Calculated properties

formula, symmetry, case, theory, remark, result
Rb2TlAs, No. 38, -, DFT (PBEsol), -, mean atomic volume 39 Å³/atom
Ti2CuAl, No. 47, at 4 GPa, DFT (LDA), -, average DOS within approximately ±0.2 eV of the Fermi level 0.862 states/eV per atom
LuTaO4(112) surface, No. 88, "O-terminated, with 2 O beneath", DFT (r2SCAN), -, offset of occupied surface levels above the VB edge 0.37 eV; bulk CBM minus lowest unoccupied surface-state energy 0.11 eV; mean in-plane tensile surface stress 1.6 N/m
NaLa2BiSeS, No. 164, -, "Meep, on r²SCAN with the gap of HSE06", -, wire-grid polarisation extinction ratio for 248 nm light 35.0 dB; WGP transmittance at 248 nm 44 %
C15H11BrO2S, No. 2, -, r²SCAN+rVV10, -, C45 3.2 GPa; C46 1.9 GPa; C56 1.6 GPa
Ba3Sc2F12, No. 127, -, DFT (r2SCAN), without LO-TO splitting, maximum zone-center phonon frequency (no LO-TO splitting) 507 cm-1
Sr3SiO, Imma, -, r²SCAN+rVV10 and r²SCAN, -, centre of the most intense infrared absorption band 137 cm-1; absolute infrared intensity of the most intense band 803 km/mol; sum of infrared (IR) band intensities 3939 km/mol; highest LO frequency of the IR-active modes 363 cm-1
Sr4Nb3O10, Pbca, -, DFT (r2SCAN), -, bulk modulus B 159 GPa
CsAgGa2Cl8, No. 147, -, r²SCAN+rVV10, -, average net Bader charge per Cs atom 0.89 e; average net Bader charge per Ag atom 0.65 e; average net Bader charge per Ga atom 1.64 e; average net Bader charge per Cl atom -0.60 e
Zr3BiTe, No. 11, -, r²SCAN+rVV10, -, mean atomic volume 25 Å³/atom
La4RuAg, No. 216, -, DFT (r2SCAN), -, imaginary part of the interband dielectric function at 0.5 eV 124; imaginary part of the interband dielectric function at 0.75 eV 69; imaginary part of the interband dielectric function at 1 eV 53; imaginary part of the interband dielectric function at 1.25 eV 39; imaginary part of the interband dielectric function at 1.5 eV 32; imaginary part of the interband dielectric function at 2 eV 20
Sr3Ca3Pt3Ag2Au, No. 5, -, DFT (PBEsol), -, wavenumber of the lowest-lying optical phonon at the Brillouin zone centre (negative if imaginary) 49.48 cm-1